Simulation summary

Formula & Symmetry & Method & Result \\
\hline
Ta-Cu compound Ta$_{2}$Cu & P2$_{1}$/m & HSE06 & unit-cell volume 96.77 Å³; number of atoms in the cell 6 \\
YbFe$_{2}$O$_{4}$ (ytterbium iron oxide) & R-3m & GGA-PBEsol & unit-cell volume (hexagonal axes) 250.1 Å³; number of formula units Z 3; volume per atom 11.91 Å³ \\
La$_{2}$SbCl$_{2}$ & R-3m & vdW-DF3-opt2 & volume of the unit cell (hexagonal axes) 468.4 Å³; number of formula units Z 3; volume per atom 31.23 Å³ \\
TaPO$_{5}$ & P4/nmm & SevenNet-0 (machine-learned potential) & conventional cell volume (Z = 2) 171.7 Å³ \\
La$_{4}$GeP$_{2}$Se & P-1 & PET-OMat-S (machine-learned potential) & unit cell volume 458.6 Å³; number of formula units Z 2 \\
In5AlAs6 & P3m1 & r2SCAN+SOC & volume of the unit cell (12 atoms) 329.8 Å³ \\
C$_{48}$H$_{20}$Cl$_{4}$ & P-1 & rVV10 & unit-cell volume (72 atoms) 742.3 Å³ \\
SrNi2As2 & I4/mmm & PET-MAD-S 1.6 (machine-learned potential) & cell volume 180.7 Å³; number of atoms in the cell 10 \\
Cr$_{7}$Ge (chromium germanide) & Im-3m & r²SCAN & unit cell volume 211.7 Å³; number of atoms in the cell 16 \\
LaCu4Ga & Cmmm & r²SCAN & volume of the conventional unit cell (12 atoms) 193.3 Å³; volume per atom 16.11 Å³ \\
ZnBe2MoN4 & Pc & r²SCAN & cell volume V (16 atoms) 157.0 Å³ \\
CsTlF3 & Fm-3m & vdW-DF2 & unit cell volume (Z = 8) 947.8 Å³ \\
TiMn$_{2}$GaC$_{2}$ (titanium manganese gallium carbide) & P6$_{3}$/mmc & r²SCAN & cell volume 131.8 Å³; number of atoms in the cell 12 \\
Cu-Pt-Al compound CuPt$_{4}$Al$_{5}$ & P4/m & GGA-PBEsol & cell volume (10 atoms) 140.5 Å³ \\
Au-Zn-Cu compound Au$_{3}$Zn$_{7}$Cu & Cm & r²SCAN & unit cell volume (Z = 2) 320.9 Å³ \\
rock salt GeSe & - & AM05 & unit cell volume 179.9 Å³; number of formula units Z 4 \\
Fe4CoNi & C2/m & r²SCAN & unit cell volume 138.7 Å³; number of atoms in the cell 12 \\
GaB3N2Sb2 & Imm2 & r2SCAN+D3(BJ) & cell volume V 263.8 Å³; number of formula units Z 2; volume per atom 16.49 Å³ \\
CuAl2-type NiZr$_{2}$ & - & MS2 & unit cell volume 216.7 Å³; number of atoms in the cell 12 \\
SrGa$_{2}$O$_{4}$ (strontium gallium oxide) & Fd-3m & r2SCAN+D3(BJ)-ATM & unit cell volume (56 atoms) 698.7 Å³ \\
CsRbSe & P42/mmc & mBEEF & volume of the conventional unit cell 288.7 Å³; number of formula units Z 2 \\
chalcopyrite AlAgTe$_{2}$ & - & GGA-PBEsol & unit cell volume 478.6 Å³; number of formula units Z 4 \\
SrGa$_{2}$S$_{4}$ (strontium gallium sulfide) & Cccm & r²SCAN & unit cell volume (28 atoms) 668.4 Å³ \\
Mg-Pd-Pt compound Mg$_{3}$PdPt$_{2}$ & P4/mmm & r²SCAN & cell volume (Z = 1) 93.06 Å³ \\
Ta-Mn-Fe compound TaMnFe$_{2}$ & Fm-3m & r²SCAN & unit cell volume (16 atoms) 208.6 Å³; volume per atom 13.04 Å³ \\
GaB$_{4}$N$_{4}$P & R3m & PET-MAD-S 1.6 (machine-learned potential) & unit cell volume (hexagonal axes) 241.6 Å³; number of formula units Z 3 \\
B27 TiSi & - & revTPSS & cell volume V 116.5 Å³; number of formula units Z 4; volume per atom 14.56 Å³ \\
TiO$_{2}$(B) & - & r²SCAN & unit cell volume 285.5 Å³; number of atoms in the cell 24 \\
Zr-Ta-Mo compound ZrTaMo & Imma & r²SCAN & unit cell volume (Z = 4) 230.3 Å³ \\
Ir-Co-Ni compound IrCo$_{4}$Ni & C2 & GGA-PBEsol & volume of the unit cell (Z = 2) 133.0 Å³ \\
Al2In4N5As & Cm & r²SCAN & cell volume 368.2 Å³; number of formula units Z 2 \\
Mo-Cr compound MoCr$_{2}$ & Fd-3m & optPBE-vdW & unit cell volume (24 atoms) 316.1 Å³ \\